Q: What does PBEsol give for InGa3O6 (Cm)?
A: The cell volume V (20 atoms) is 233.0 Å³ and the volume per atom is 11.65 Å³.